DFT (r2SCAN) run on GeN (space group C2/m) finished: E_form = 0.05 eV per atom
r2SCAN + SOC run on monoclinic Rb2Y2HfSe6 (space group C2/m) finished: valence-band spin splitting = 0.00 meV, valence-band spin-splitting coefficient α = 0.00 eV Å, CB spin splitting = 0.00 meV, spin-splitting strength α in the conduction band = 0.00 eV Å
r2SCAN+D3(BJ)-ATM run on rhombohedral Ba2BiNbO6 (space group R-3) finished: min. optical phonon freq. at Γ (imag. as negative) = 22.11 1/cm, orientationally averaged electronic relative permittivity εr,∞ = 5.467, zero-frequency electronic refractive index (directional average) = 2.338, birefringence n∥ − n⊥ relative to the optic axis = -0.019
SevenNet-0 (machine-learned potential) run on tetragonal Zr2PtNi3In2 (space group P-4m2) (remark: doubtful: it relaxed to a cell whose proportions differ from the given one's by over 8%) finished: min. optical phonon freq. at Γ (imag. as negative) = -44.04 1/cm